DFT results

Crystal  Symmetry  Method  Mean atomic volume [Å3/atom]
silver copper gallium oxide (AgCuGa2O4)  P-6m2  DFT (PBEsol)  11
yttrium scandium aluminum nitride (Y2ScAlN4)  Pmmm  PET-MAD-S 1.6 (machine-learned potential)  13
Y2AlCoIr2  C2/m  MACE-MPA-0 (machine-learned potential)  18
Mg-Ru-Ni-Al compound MgRuNiAl  F-43m  hybrid DFT (HSE06)  13